r2SCAN+rVV10 and r2SCAN run on zinc blende InP (space group F-43m, #216) finished: average LO phonon energy = 42 meV